Simulation summary

DFT (LDA) gives MgCoSb (F-43m) an atomic volume of 17 Å^3/atom.

DFT-PBEsol predicts that Pt2CuLi (Pmmm) has a softest optical mode frequency at q = 0 (negative if unstable) of 55.68 cm^-1, a λep of 0.385 and an electron mean free path λ (300 K) of 7.888 nm.

DFT (r2SCAN) gives chromium carbodiimide (R-3c) an incompressibility of 107 GPa.

r²SCAN+rVV10 gives Ta2PtSe6 (C2/m) a total magnetic moment per atom of 0.0 Bohr magnetons per atom.

r²SCAN+rVV10 gives Fr2Ni3Se4 (Fmmm) an electron effective mass along the a axis of 0.65 m0, an effective electron mass in the b direction of 1.2 m0 and a me* along c of 2.0 m0.

DFT (r2SCAN) predicts that HoMnB4 (Pbam) has an elastic stiffness constant C11 of 508 GPa, an elastic stiffness constant C12 of 59.3 GPa, an elastic stiffness constant C13 of 68.6 GPa, an elastic stiffness constant C22 of 511 GPa, an elastic stiffness constant C23 of 76.4 GPa and an elastic stiffness constant C33 of 349 GPa.

DFT (r2SCAN) gives Co4PdAl5 (P4/mmm) a Co 3d partial density of states at the Fermi level per eV per Co atom of 0.39, a Pd 4d partial density of states at the Fermi level per eV per Pd atom of 0.25 and an Al 3p partial density of states at the Fermi level per eV per Al atom of 0.15.

BEEF-vdW gives the neutral N interstitial in MnIr3 (I4/mmm) (32-site supercell, μ_Ir at the Ir-rich limit) (remark: doubtful: it includes the strain energy of another functional's geometry) an energy of formation of 2.8 eV.

r²SCAN+rVV10 predicts that Hf2CBi2 (R-3m) has a Re εr at 633 nm wavelength of -3.7 and an imaginary part of the dielectric function at 633 nm of 21.

DFT (r2SCAN) gives Zr2NbGe2 (P4/mbm) a shortest Ge–Ge bond length of 2.56 Å, a dNN(Zr–Ge) of 2.71 Å and a dNN(Nb–Ge) of 2.74 Å.

QSGW gives ilmenite-type ZnTiO3 (R-3) a calculated minimum direct band gap of 6.058 eV. Experiment gives it a band gap of 3.1 eV.

hybrid DFT (HSE06) gives the H interstitial in YSi3N5 (P212121) an ε(+1/−1) − Ev of 3.19 eV and an Ec − ε(+1/−1) of 1.96 eV.